Calculated properties

r2SCAN+rVV10 run on BiCaMgSb [P4/nmm] finished: total magnetic moment = 0.00 μB per formula unit
DFT (LDA) run on SbVSe4 [P-6m2] (remark: another spin order may be lower) finished: total magnetic moment = 0.70 μB per formula unit
r2SCAN+D4 run on ZrNF [P4/nmm] finished: total magnetic moment = 0.00 μB per formula unit
DFT-r2SCAN run on LiMn2Ga [F-43m] finished: total magnetic moment = 0.2 μB per formula unit
DFT (LDA) run on Fe4MgZr [F-43m] finished: total magnetic moment = 4.84 μB per formula unit
r2SCAN+rVV10 run on Zn(CN)(NH2) [Pmc21] finished: total magnetic moment = 0.00 μB per formula unit
DFT-r2SCAN run on Li6O6Tc [P-1] finished: total magnetic moment = 1.00 μB per formula unit
DFT-PBE run on B8Ti3 [C2/m] finished: total magnetic moment = 0.00 μB per formula unit
DFT-HSE06 run on Al2Co3Ir2Ni [Pmmm] (remark: another spin order may be lower) finished: total magnetic moment = 6.86 μB per formula unit
rev-vdW-DF2 run on ilmenite cadmium metastannate finished: total magnetic moment = 0.00 μB per formula unit
r2SCANh run on Hf2LiN3 [Cmcm] finished: total magnetic moment = 0.00 μB per formula unit
DFT-HSE06 run on AgCuIn2S4 [I-4] finished: total magnetic moment = 0.00 μB per formula unit